Simulation summary

DFT-r2SCAN gives TiCdO₃ (Pnma) a Vzz(Cd) of -5.71 ×10²¹ V/m², an electric field gradient asymmetry η at the cadmium nucleus of 0.31, a Vzz(Ti) of 0.67 ×10²¹ V/m², an electric field gradient asymmetry η at the titanium nucleus of 0.47, a Ti quadrupolar coupling constant CQ (absolute value) of 3.99 MHz and a highest-frequency Ti NQR line of 0.836 MHz.
r2SCAN with HSE06 band edges predicts that a vanadium-for-Ca substitution in Ca₂Ge (Pnma) (Wyckoff position 4c at (0.15, 0.25, 0.58), growth conditions giving the defect its lowest formation energy) has a defect formation energy at the valence band maximum (q = -3) of 4.08 eV.
DFT-r2SCAN predicts that τ-Ni₂₁B₆Sb₂ has a density of states at the Fermi level of 0.61 per eV per atom.
DFT-r2SCAN gives GaPd₄Ca₂Sb₃ (P4̄m2) a worst-axis resistivity scaling figure of merit ρ0 × λ of 18.8 ×10⁻¹⁶ Ω m².
r2SCAN+rVV10 predicts that InBiCl₆ (C2) has an average Bader volume of Bi of 20.4 Å^3, an average Bader volume of In of 13.5 Å^3 and an average Bader volume of Cl of 32.1 Å^3.
r2SCAN with hybrid band edges gives a BeHfO₃ gate dielectric on InGaAs₂ (remark: a learned potential made the glass; this method failed its lab check) a conduction band discontinuity (BeHfO₃ relative to InGaAs₂) of 3.281 eV and a valence band discontinuity (barrier for holes) of 2.743 eV.
DFT-r2SCAN gives higher manganese silicide Mn₄Si₇ (remark: without LO-TO splitting) a highest phonon wavenumber at q = 0 (without LO–TO splitting) of 543 1/cm.
DFT-HSE06 gives a Te-site vacancy in Cu₂La₂O₂TeS (P4mm) a (2+/0) CTL above the VBM of 0.47 eV and a (2+/0) CTL below the CBM of 1.84 eV.
PET-MAD-S 1.6 (machine-learned potential) predicts that CdAt2 (I-42d) has a mean atomic volume of 43.7 Å3/atom.
DFT-r2SCAN gives Cr2RhIr (Pmm2) a mean-field estimate of the ordering temperature of 1240 K and a Weiss temperature of -1320 K.
PET-OMAD-S (machine-learned potential) gives BeMgSe₂ (I4̄2d) a C44 of 36.68 GPa, a Poisson's ratio νH in the Hill approximation of 0.305, a longitudinal wave velocity of the polycrystalline aggregate of 4.985 km/s, a S-wave velocity of the polycrystalline material of 2.639 km/s and a Debye temperature derived from elastic moduli of 318.2 K.
r2SCAN+rVV10 predicts that RuLaCa₂ (Cmcm) has a minimum La–Ru interatomic distance of 2.54 Å and a minimum Ca–Ru interatomic distance of 3.11 Å.
r2SCAN+rVV10 gives C₅H₅N₉O₆ (P1̄) a VB1–VB2 splitting of 0.01 eV.
DFT-PBEsol predicts that BiAl₂Sc₂Sb (I4mm) has a min. optical phonon freq. at Γ (imag. as negative) of 64.95 1/cm.
DFT-r2SCAN gives chalcopyrite BeSiAs₂ a K0 of 84 GPa.
DFT-HSE06 gives Sc₂S₂Se (Immm) a calculated VBM–CBM gap of 2.16 eV.
r2SCAN+rVV10 shifted to the HSE06 gap gives AlGa₂AsTe₃ (Cm) a zero-frequency electronic refractive index of 3.09, an electronic part of the relative permittivity (εel) of 9.53, a refractive index at a wavelength of 589 nm of 3.60, a long-wavelength birefringence of 0.099, an optical birefringence at 589 nm of 0.443 and an optical absorption edge at 1 μm⁻¹ (direct transitions only) of 1.48 eV.
DFT-r2SCAN gives TiNb2Mo9 (Immm) a mean atomic volume of 16.0 Å3/atom.
DFT-r2SCAN predicts that SrAu2In6 (P4/mmm) has an ε2^inter(0.5 eV) of 77, an ε2^inter(0.75 eV) of 92, an ε2^inter(1 eV) of 78, an ε2^inter(1.25 eV) of 55, an ε2^inter(1.5 eV) of 38 and an ε2^inter(2 eV) of 19.
TM predicts that SiGe (I213) (remark: doubtful: the cell isn't fully relaxed) has an average DOS within approximately ±0.4 eV of the Fermi level of 0.166 states/eV per atom.
DFT-HSE06 gives PaHSeCl (R3m) a max abs(m) in Pa atomic spheres of 0.76 μ_B.
r2SCAN+rVV10 shifted to the HSE06 gap predicts that Ba3Zr2S7 (I4/mmm) has a zero-frequency electronic refractive index of 2.63, an electronic part of the relative permittivity (εel) of 6.92, a refractive index at a wavelength of 589 nm of 3.06, a long-wavelength birefringence of 0.013, an optical birefringence at 589 nm of 0.072 and an optical absorption edge at 1 μm⁻¹ (direct transitions only) of 1.65 eV.
DFT-HSE06 gives Na2AgICl6 (P1) a calculated VBM–CBM gap of 1.80 eV.
DFT-HSE06 predicts that β-Ni₂P₂O₇ has a calculated VBM–CBM gap of 5.27 eV.